Computed values

When substitutional oxygen on the fluorine site in cubic MgF2 (space group Pa-3) is calculated with the study of a defect (r²SCAN, along one configuration coordinate), the full width at half height of the defect luminescence band at 300 K is 0.98 eV and the Huang–Rhys parameter S of the defect center is 52.4.

We ran DFT-PBEsol on trigonal TlGeP (space group P3m1) and found that its lowest zone-centre optic mode frequency (negative when imaginary) is 31.31 cm-1.